Simulation summary

r²SCAN run on hexagonal vanadium diboride finished: unit-cell volume = 23.43 Å³, number of atoms in the cell = 3, volume per atom = 7.810 Å³
r²SCAN run on CuRhHf2 in P4/mmm, tetragonal finished: unit-cell volume = 68.00 Å³, number of atoms in the cell = 4